## Fe3GaC (space group R-3m)
r2SCAN results
volume: 11.3 Å³/atom